Simulation summary

Formula; Space group; Theory; Result
tetragonal Rh1 W4; I4/m; DFT-PBEsol; "electronic DOS in a window of about ±0.2 eV centered on the Fermi energy 1.057 states/eV per atom; Hill-averaged shear modulus GH 102.1 GPa; VRH-averaged elastic modulus E 275.8 GPa; elastic constant C11 448.9 GPa; elastic constant C12 197.5 GPa; elastic constant C13 270.2 GPa"
tetragonal Hf1 Mg4 Pt5; P4/mmm; DFT-r2SCAN; "hafnium 5d occupation number per atom 2.9; centroid of the occupied Hf 5d PDOS (EF = 0) -3.69 eV; platinum 5d occupation number per atom 9.3; centroid of the occupied Pt 5d PDOS (EF = 0) -3.56 eV"
rhombohedral K1 S2 Tl2; R-3m; r²SCAN+rVV10; average volume per atom 27 Å³ per atom
hexagonal In1 Sn1; P-6m2; DFT-PBEsol; "electronic DOS in a window of about ±0.2 eV centered on the Fermi energy 0.534 states/eV per atom; average vF 12.22 10⁵ m/s; polarization-averaged intraband plasma energy 10.15 eV; free-carrier plasma energy in the ab plane 10.21 eV; intraband plasma energy for polarisation parallel to the c axis 10.03 eV; directionally averaged resistivity–mean free path product 6.704 10⁻¹⁶ Ω m²"